Calculated properties

Q: What does BEEF-vdW give for Cd5Zn3Se4Te4 (R3m) (remark: doubtful: it includes the strain energy of another functional's geometry)?
A: The ΔEf is -0.48 eV/atom.

Task: estimate the r²SCAN+U result for Li₄FePtO₆ (C2, no. 5).
Answer: absolute local spin moment on Fe including SOC 3.80 Bohr magnetons, absolute local spin moment on Pt including SOC 0.15 Bohr magnetons and total spin moment (SOC included) 4.11 μB per formula unit

Q: What does hybrid DFT (HSE06) give for In₃AlP₂As₂ (P3m1, no. 156) (under uniaxial strain of -1.5% in the [11̄00] direction)?
A: The lowest zone-centre optic mode frequency (negative when imaginary) is 39.79 cm-1.

Task: estimate the r²SCAN with HSE06 band edges result for the O self-interstitial in SrTiO₃ (R3̄c, no. 167) (remark: further charges may be stable; By its imaginary polar vibration the perfect crystal would distort at 0 K, and these numbers are for the undistorted form).
Answer: E(-2/0) - E_VBM 2.15 eV and E_CBM - E(-2/0) 1.25 eV

Task: estimate the DFT (r2SCAN) result for glassy Ni₆₃Zr₃₇ (at.%) (remark: a learned potential made the glass; this method failed its lab check).
Answer: total thermal conductivity at 100 K 2.01 W/m-K, total thermal conductivity at 150 K 2.81 W/m-K, total thermal conductivity at 200 K 3.55 W/m-K, total thermal conductivity at 250 K 4.27 W/m-K, total thermal conductivity at 400 K 6.44 W/m-K and total thermal conductivity at 500 K 7.90 W/m-K

Q: What does hybrid DFT (HSE06) give for KNiF5 (P212121)?
A: The calculated electronic band gap is 3.51 eV.

Task: estimate the DFT (r2SCAN) result for Sc4MnGe8 (Pmm2).
Answer: Ge 4p orbital occupancy per atom 2.9 and normalized first moment of the occupied Ge 4p projected density of states about EF -3.30 eV

Q: What does r²SCAN+rVV10 give for Ba₂Pd₂GaAl (Ibam, no. 72)?
A: The electric field gradient (EFG) Vzz at aluminum nuclei is -1.16 ×10²¹ V/m², the ηQ(Al) is 0.67, the magnitude of the Al quadrupole coupling constant is 4.12 MHz and the highest ν_NQR(Al) is 1.15 MHz.